Simulation summary

GaSeS (P1, #1), neutral V_{Ga} center (next to 2 S and 2 Se), 36-atom cell, from the pure elements by PET-MAD-S 1.6+D3(BJ) (machine-learned potential) → formation energy 2.81 eV
Zn3BeS4 (I-42m, #121), neutral V_{S} center, S-rich by r2SCAN → formation energy 3.83 eV
Nb6Mo5Mn (Immm, #71), neutral Mn_{Mo} center (site 1 of 3), 24-atom cell, from the pure elements by PBEsol → formation energy 0.16 eV
Sr2CaMoN4 (Pmn21, #31), neutral Ca_{Sr} center, 32-atom cell, from the pure elements by HSE06 → formation energy -0.33 eV
Ag3Sn (I4/mmm), neutral Sn vacancy, 32-atom cell, Ag-rich by r2SCAN → formation energy 0.81 eV
TiPd4Au3 (I4/mmm, #139), neutral H_{i} center, 32-atom cell, from the pure elements by PBEsol → formation energy 0.17 eV
Sr2YS3 (P-3m1, #164), neutral V_{Y} center, 24-atom cell, from the pure elements by rev-vdW-DF2 → formation energy 2.29 eV
TiSn4Se10 (P-3m1, #164), neutral V_{Se} center (site 5 of 5), 45-atom cell, from the pure elements by HSE06+D3(BJ) (remark: doubtful: it includes the strain energy of another functional's geometry) → formation energy 1.69 eV
Pb3SnTe4 (Pm-3m, #221), neutral V_{Te} center, site 3d at 0.5 0 0, Te-rich by r2SCAN+rVV10 → formation energy 2.26 eV
GaAlBP3 (P3m1), neutral P vacancy (site 1 of 6), 48-atom cell, from the pure elements by HSE06 (remark: doubtful: it includes the strain energy of another functional's geometry) → formation energy 3.69 eV
Hf3Rh2NiInAl2 (Cm, #8), neutral V_{Hf} center (site 2 of 2), 27-atom cell, from the pure elements by OFR2 (remark: doubtful: it includes the strain energy of another functional's geometry) → formation energy 3.42 eV
ordered InTe0.25S0.75 (Pm, #6), neutral V_{Te} center, 32-atom cell, from the pure elements by r2SCAN+SOC → formation energy 1.43 eV
In2BiSbTe4 (P2/m, #10), neutral V_{Te} center (next to 1 Bi, 3 In and 2 Sb), 32-atom cell, from the pure elements by PET-OMAD-S (machine-learned potential) → formation energy 0.66 eV
Nb6Mn5Ru (Immm), neutral Nb vacancy (next to 7 Mn, 6 Nb and 1 Ru), 24-atom cell, from the pure elements by PBEsol → formation energy 3.44 eV
Hf4GeC2S (P-6m2, #187), neutral C_{i} center, 32-atom cell, from the pure elements by rMS-RPBEl (remark: doubtful: it includes the strain energy of another functional's geometry) → formation energy 1.11 eV
SrSbAsO6 (P312, #149), neutral Cu_{i} center, 27-atom cell, from the pure elements by r2SCAN+rVV10 → formation energy 3.24 eV
ullmannite-type PdSbSe, neutral V_{Pd} center, Pd-rich by r2SCAN → formation energy 1.56 eV
ordered Zr0.125Ti0.875N (Fm-3m, #225), neutral V_{N} center, site 8c at 0.25 0.25 0.25, N-rich by r2SCAN → formation energy 2.92 eV
MoIr4Cu3Al4 (C2, #5), neutral V_{Al} center (next to 5 Al, 5 Cu and 2 Ir), 36-atom cell, from the pure elements by PBEsol → formation energy 1.81 eV
Hf2TaAu (P4/mmm, #123), neutral V_{Ta} center, 32-atom cell, from the pure elements by r2SCAN → formation energy 2.09 eV
La3RhIn3Sn2 (P31m), neutral He interstitial, 27-atom cell, from the pure elements by r2SCAN → formation energy 1.46 eV
MgCdZn4S6 (P3m1, #156), neutral H_{i} center, 36-atom cell, from the pure elements by r2SCAN+D3(BJ) (remark: doubtful: it includes the strain energy of another functional's geometry) → formation energy 2.38 eV
Pt5S4Se6 (P3m1), neutral Se-on-Pt antisite (site 2 of 5), 60-atom cell, from the pure elements by HSE06+D3(BJ) (remark: doubtful: it includes the strain energy of another functional's geometry) → formation energy 2.21 eV
Sc2AsSe (P4/mmm, #123), neutral Se_{Sc} center (next to 4 As and 2 Se), 32-atom cell, from the pure elements by LDA (remark: doubtful: it includes the strain energy of another functional's geometry) → formation energy 5.13 eV
Nb4C2SiSn (P-6m2), neutral Si-on-C antisite, 32-atom cell, from the pure elements by MACE-MPA-0 (machine-learned potential) → formation energy 2.08 eV
Bi2GeTe4 (R-3m), neutral Ge vacancy, Ge-rich by r2SCAN+rVV10 → formation energy 0.63 eV
Be2H3BO5 (P1, #1), neutral V_{O} center (site 2 of 5), 33-atom cell, from the pure elements by r2SCAN+D3(BJ) → formation energy 7.36 eV
Fe15Pd (Pm-3m), neutral Pd-on-Fe antisite (site 1 of 4), 32-atom cell, Fe-rich by r2SCAN+rVV10 → formation energy 0.45 eV
SrAu3Al2 (Pnma, #62), neutral V_{Al} center, Al-rich by r2SCAN (remark: ends as Au on Al's site beside a vacancy of Au) → formation energy 1.69 eV
MgMnBi2S4Cl2 (C2/m), neutral Bi vacancy, 30-atom cell, from the pure elements by r2SCAN (remark: not the ground state) → formation energy 2.76 eV
luzonite-type In0.25Ga0.75As, neutral V_{Ga} center, Ga-rich by r2SCAN+rVV10 → formation energy 3.53 eV
HfZrMoZn (P4mm), neutral Zn vacancy, 32-atom cell, from the pure elements by PET-MAD-S 1.6 (machine-learned potential) → formation energy 1.73 eV